Simulation summary

r2SCAN meta-GGA gives AcAu2Si2 (I4/mmm) a magnetic moment of 0.00 μB/formula unit.

r2SCAN meta-GGA gives hexagonal Sc2MoC2N (#194) a magnetic moment per formula unit of 0.00 μB.